| Compound | Symmetry | Theory | Remark | Mixing enthalpy with respect to P-3m1 MgAl2C2 and P-3m1 CaAl2C2 [meV per atom] |
|---|---|---|---|---|
| CaMg2Al6C6 | P-31m, no. 162 | WC | doubtful: it includes the strain energy of another functional's geometry | 13.82 |